Li3Sc3SiS8 [R-3m]
functional: DFT-r2SCAN
energy above the convex hull: 63 meV/atom
cohesive energy per atom: 4.71 eV atom⁻¹
density ρ: 2.63 g/cm³

In4AsP3 [P-43m], vacant As site (VAs)
functional: r²SCAN+rVV10 with HSE06 band edges
remark: further charges may be stable
ZPL energy for hole capture by the -1 charge state: 0.73 eV
relaxation energy for hole capture in charge state -1: 0.26 eV
average phonon energy ⟨ħω⟩ for hole trapping at a defect of charge -1: 16 meV
lower limit on the Huang–Rhys factor for hole capture by a center of charge -1: 16.1
classical activation barrier to radiationless hole capture at a centre of charge -1: 0.21 eV
emission peak energy for radiative hole capture in charge state -1: 0.47 eV

Mn4NbTi3 [Fmmm]
functional: DFT-HSE06
remark: doubtful: it includes the strain energy of another functional's geometry
ΔE_f: 0.6 eV atom⁻¹

Al2Au8Mg [C2/m]
functional: DFT-r2SCAN
DOS(E_F): 0.21 per eV per atom